Calculated properties

Sr2Ir3InGa4 [No. 115] by r2SCAN -> plasma energy 3.83 eV, square root of the mean-square Fermi velocity 4.76 ×10⁵ m/s, figure of merit ρ0λ 16.9 ×10⁻¹⁶ Ω m², smallest principal plasma frequency 2.24 eV, maximum plasma frequency 4.42 eV, ρλ product along the best axis 12.7 ×10⁻¹⁶ Ω m²
Y2ReB6 [Pbam] by r2SCAN -> average Bader charge of Y 1.72 e, average Bader charge of Re 0.20 e, average Bader charge of B -0.61 e
YRhO3 [No. 62], (010) surface plane by r2SCAN -> surface energy σ 1.83 J m⁻²
MgIrP [No. 62], neutral interstitial H (H_i), 24-atom cell by vdW-DF-cx -> electronic density of states near the Fermi level (within about 0.4 eV) 0.342 states/eV per atom
AgMg2AlSe4 [No. 121] by r2SCAN (remark: signs depend on the cell's orientation) -> nonlinear optical coefficient d14 -4.97 pm/V
TiV2C [No. 129] by r2SCAN -> shear modulus 87 GPa, Young's modulus E 227 GPa
Hf3Cu2Ge3 [No. 63] by r2SCAN -> theoretical SOC-corrected band gap 0.00 eV
Fr2CuF6 [No. 139] by r2SCAN -> average atomic basin volume of francium from Bader analysis 39.3 Å³, average atomic basin volume of copper from Bader analysis 6.3 Å³, average atomic basin volume of fluorine from Bader analysis 15.5 Å³
Ag2MgF8 [No. 14] by r2SCAN -> magnetic moment 0.00 μ_B/atom
C28H24N2O4S4 [P-1], at 2 GPa by r2SCAN+D3(BJ) -> theoretical smallest direct gap 1.277 eV
bixbyite In2O3 [No. 206], Cl incorporated on the O sublattice (Cl_O), in the growth that favours it most by r2SCAN with HSE06 band edges (remark: further charges may be stable) -> formation energy at the VBM for charge state 0 1.57 eV
C3H7NO4 [No. 33] by r2SCAN+rVV10 -> theoretical minimum direct energy gap 3.51 eV
P63/mmc neodymium(0001) on I-42d silica(101) by r2SCAN+rVV10 (remark: this method failed a lab check: work of separation) -> W_sep 1.73 J m⁻²
ScTiZr6Cu4 [No. 107], +1.2% biaxial strain in the (001) plane by SevenNet-l3i5 (machine-learned potential) -> energy relative to the unstrained structure 1.184 meV per atom, mean in-plane stress σ∥ (positive = tensile) 0.819 GPa
C6H18Cl3InO3S3 [No. 2] by r2SCAN+rVV10 -> me* (19° from [1−10]) 3.6 m_e, me* (8° from [101]) 10 m_e, me* (12° from [11−1]) 13 m_e
Im-3m molybdenum(110) on P63mc beryllium oxide (11-20) by r2SCAN+rVV10 -> minimum interfacial distance 2.25 Å, interface dipole potential step ΔV 0.963 eV
Ni6CuB2 [No. 71] by r2SCAN -> Ni 3d PDOS at EF (states/eV/Ni atom) 0.57, Cu 3d PDOS at EF (states/eV/Cu atom) 0.18, B 2p PDOS at EF (states/eV/B atom) 0.15
Zr12TaIn3 [No. 123] by r2SCAN -> ħω_p (intraband, unscreened) 2.56 eV, smallest principal value of unscreened ħω_p 2.35 eV, position of the lowest plasmon resonance 16.15 eV, −ε1/ε2 at 633 nm 0.19, solar absorptance of an opaque sample 37 %, light transmittance τv of a 10 nm layer 22 %
AgZn2MnSe4 [I-42m] by r2SCAN -> 4p-projected electron count per Se site in the occupied bands 5.0, selenium 4p band centre (filled states only, Fermi level at zero) -2.74 eV
TiRuGe [No. 46], (110) surface plane, outermost layer a half layer of Ru, subsurface Ti by r2SCAN -> surface energy σ 2.09 J m⁻²
DyVO4 [I41/a] by r2SCAN -> shortest V–O distance 1.72 Å, shortest Dy–O distance 2.35 Å
Al3InSe4 [No. 221], +1.6% uniaxial strain along [110] by PBEsol -> lowest ω_opt(Γ) (< 0 if imaginary) 54.63 cm⁻¹
Ca2PaIr2 [No. 15] by r2SCAN -> volume 25.1 Å3/atom
Sr4Pd3Zn [Pmm2] by r2SCAN -> stiffness coefficient c44 20.4 GPa, stiffness coefficient c55 17.7 GPa, stiffness coefficient c66 21.7 GPa
K3NaRe2O9 [No. 194] by r2SCAN -> E_above_hull 0.0 meV per atom, cohesive energy (E_coh) 4.97 eV/atom, crystal density 4.89 g/cc, ΔHf (incl. SOC) -2.005 eV/atom
Tl2ErYSe4 [No. 10] by r2SCAN+rVV10 -> electron effective mass along the b axis 0.80 m_e, electron effective mass along a direction 11° from [100] 0.82 m_e, effective electron mass at 11° to the ab-plane normal 1.3 m_e
alpha-GeSe [No. 62] by r2SCAN -> Fröhlich α for holes 0.67, electron polaron coupling constant α 0.40
Cs2GeO2 [No. 2] by r2SCAN+rVV10 -> average Bader charge of Cs 0.80 e, average Bader charge of Ge 1.13 e, average Bader charge of O -1.37 e
CoGeMoSe6 [Pnma] by r2SCAN+rVV10 -> magnetic moment 0.00 μ_B/atom
KCoIO6 [P312] by r2SCAN -> largest on-site spin moment (sphere-integrated) 0.75 μB
YAg6O8Cl [No. 225] by r2SCAN -> O quadrupolar coupling constant CQ (absolute value) 7.41 MHz, max. NQR freq. (O) 2.22 MHz
Li3AtCl2 [No. 44] by r2SCAN -> conduction-band effective mass 0.41 m_e